Computed values

PBEsol+DMFT predicts that PrFe₂C₂ (I4/mmm, #139) has a Sommerfeld constant of 8.180 mJ/(mol K²).
r²SCAN+rVV10 gives AgPtSe₄ (Imma, #74) a ΔE_hull of 109 meV atom⁻¹, a cohesive energy of the solid of 3.51 eV/atom, an electronic density of states at the Fermi level N(EF) of 0.32 per eV per atom, a bare electronic specific heat coefficient γ of 4.56 mJ/(mol K²), a crystal density of 7.15 g cm⁻³ and a formation energy per atom including spin-orbit coupling of -0.153 eV/atom.
PBEsol+DMFT predicts that the (001) SrNi₄P₂ surface (P4₂/mnm, #136) (3.5 Å film) has a Sommerfeld constant of 24.780 mJ/(mol K²).
r²SCAN predicts that La₄Ir₂In₅ (P2/m, #10) has a ΔE_hull of 71 meV atom⁻¹, a cohesive energy of the solid of 4.49 eV/atom, an electronic density of states at the Fermi level N(EF) of 0.59 per eV per atom, a bare electronic specific heat coefficient γ of 15.2 mJ/(mol K²), a crystal density of 8.35 g cm⁻³ and a formation energy per atom including spin-orbit coupling of -0.662 eV/atom.
r²SCAN, harmonic gives BaSr2Ti2O7 (I4/mmm) a r2SCAN first phonon gap ω_top/ω_bottom (no gap = 1) of 1, a zero-point energy (r2SCAN) of 55.7 meV atom⁻¹ and a vib. entropy (298 K, r2SCAN) of 276 J/(mol K).
r²SCAN predicts that La₃YIn₄ (P4/mmm, #123) has a ΔE_hull of 19 meV atom⁻¹, a cohesive energy of the solid of 3.82 eV/atom, an electronic density of states at the Fermi level N(EF) of 0.41 per eV per atom, a bare electronic specific heat coefficient γ of 7.76 mJ/(mol K²) and a crystal density of 6.72 g cm⁻³.
r²SCAN gives YCoSn (Pnma, #62) a ΔE_hull of 66 meV atom⁻¹, a cohesive energy of the solid of 4.54 eV/atom, an electronic density of states at the Fermi level N(EF) of 0.53 per eV per atom, a bare electronic specific heat coefficient γ of 3.75 mJ/(mol K²), a crystal density of 7.00 g cm⁻³ and a formation energy per atom including spin-orbit coupling of -0.504 eV/atom.
r²SCAN gives CsAgH₂ (I-42d, #122) a heat capacity at constant volume (50 K) of 38.0 J/(mol K), a heat capacity at constant volume (100 K) of 55.2 J/(mol K), a heat capacity at constant volume (200 K) of 70.8 J/(mol K), a heat capacity at constant volume (298 K) of 77.6 J/(mol K), a heat capacity at constant volume (600 K) of 88.4 J/(mol K) and a heat capacity at constant volume (1000 K) of 94.4 J/(mol K).